Ni2Gd (Fd-3m, No. 227) was studied in r²SCAN, where its energy above hull (E_hull) equals 0.0 meV/atom, its E_coh equals 4.78 eV atom⁻¹, its electronic DOS g(EF) equals 0.38 per eV per atom, its γ_band equals 2.70 mJ/(mol K²) and its D_calc equals 10 g/cc. In3La5Sr (P-62m, No. 189) was studied in r²SCAN, where its energy above hull (E_hull) equals 1 meV/atom, its E_coh equals 3.68 eV atom⁻¹, its electronic DOS g(EF) equals 0.43 per eV per atom, its γ_band equals 9.00 mJ/(mol K²) and its D_calc equals 6.17 g/cc. Within r²SCAN, PdRu3Sc4 (P4/mmm, No. 123) is found to have an energy above hull (E_hull) of 7 meV/atom, an E_coh of 5.60 eV atom⁻¹, an electronic DOS g(EF) of 0.49 per eV per atom, a γ_band of 9.28 mJ/(mol K²) and a D_calc of 7.39 g/cc. Gd5Au2Te (I4/mcm) was studied in r2SCAN, harmonic, at constant volume, where its molar heat capacity at constant volume at 298 K (harmonic, r²SCAN) equals 196.8 J/(mol K). CaBaS2 (R-3m, No. 166) was studied in r2SCAN+rVV10, where its Cv(50 K) equals 27.2 J/(mol K), its Cv(100 K) equals 63.2 J/(mol K), its Cv(200 K) equals 88.0 J/(mol K), its Cv(298 K) equals 94.0 J/(mol K), its Cv(600 K) equals 98.4 J/(mol K) and its Cv(1000 K) equals 99.2 J/(mol K). NiNbGe (Pnma, No. 62) was studied in ab initio molecular dynamics (r2SCAN, at a learned potential's melting point), where its enthalpy of fusion from ab initio molecular dynamics equals 109.5 kJ/mol, its volume change on melting equals 7.1 %, its volume of the solid at the calculated melting point from ab initio molecular dynamics equals 15.04 A^3/atom, its density ρ in the molten state at the predicted melting temperature (ab initio MD) equals 7.70 g/cc, its mean atomic D_liq at the calculated Tm (ab initio MD) equals 1.2 10⁻⁵ cm²/s and its DFT-MD melt DOS(EF) at the computed melting point equals 0.74 per eV and atom. IrRhCr2 (Cmmm, No. 65) was studied in r²SCAN, where its E_coh equals 5.08 eV atom⁻¹, its electronic DOS g(EF) equals 1.08 per eV per atom, its γ_band equals 10.20 mJ/(mol K²), its D_calc equals 12.17 g/cc and its ΔHf (incl. SOC) equals -0.198 eV atom⁻¹. Within PBEsol+DMFT, Co2LuGe2 (I4/mmm, No. 139) is found to have a linear specific heat coefficient γ of 8.840 mJ/(mol K²). Within PBEsol+DMFT, the (110) face of ZnCoIrZr (F-43m, No. 216) (4.3 Å film) is found to have a linear specific heat coefficient γ of 10.400 mJ/(mol K²). Sc3SnO (P4/mbm) was studied in r²SCAN, where its electronic contribution to the heat capacity equals 2.5 J/(mol K). IrNiLaGe2 (I-4m2, No. 119) was studied in r²SCAN, where its energy above hull (E_hull) equals 83 meV/atom, its E_coh equals 5.43 eV atom⁻¹, its electronic DOS g(EF) equals 0.41 per eV per atom, its γ_band equals 4.80 mJ/(mol K²), its D_calc equals 9.76 g/cc and its ΔHf (incl. SOC) equals -0.735 eV atom⁻¹. In2BiSbTe4 (P2/m, No. 10) was studied in r2SCAN+rVV10, where its energy above hull (E_hull) equals 84 meV/atom, its E_coh equals 2.82 eV atom⁻¹, its electronic DOS g(EF) equals 0.04 per eV per atom, its γ_band equals 0.64 mJ/(mol K²), its D_calc equals 6.93 g/cc and its ΔHf (incl. SOC) equals -0.230 eV atom⁻¹. Ga2IrMg (Cmcm, No. 63) was studied in r²SCAN, where its energy above hull (E_hull) equals 63 meV/atom, its E_coh equals 4.11 eV atom⁻¹, its electronic DOS g(EF) equals 0.29 per eV per atom, its γ_band equals 2.76 mJ/(mol K²), its D_calc equals 8.84 g/cc and its ΔHf (incl. SOC) equals -0.476 eV atom⁻¹. Cu6Al (R-3) was studied in r²SCAN, where its energy above hull (E_hull) equals 73 meV/atom, its E_coh equals 3.90 eV atom⁻¹, its electronic DOS g(EF) equals 0.32 per eV per atom, its γ_band equals 5.18 mJ/(mol K²) and its D_calc equals 8.14 g/cc. Within r2SCAN+rVV10, PtBaAs (P-6m2, No. 187) is found to have an energy above hull (E_hull) of 23 meV/atom, an E_coh of 4.93 eV atom⁻¹, an electronic DOS g(EF) of 0.55 per eV per atom, a γ_band of 3.90 mJ/(mol K²), a D_calc of 8.79 g/cc and a ΔHf (incl. SOC) of -1.098 eV atom⁻¹. Within r²SCAN, Sc2PSe (P4/mmm, No. 123) is found to have a lowest zone-centre optic mode frequency (negative when imaginary) of 117.3 cm⁻¹, a mean linear expansion coefficient α at 300 K of 11.17 ppm/K, a basal-plane linear expansion coefficient α⊥ at 300 K of 11.15 ppm/K, a linear expansion coefficient α∥c at 300 K of 11.20 ppm/K, an overall Grueneisen parameter (T = 300 K) of 1.664 and a heat capacity at constant pressure (300 K) of 93.92 J/(mol K).